Fe₂AlB₂ MAB phase was studied in DFT (r2SCAN), where its net moment per formula unit equals 2.99 μB.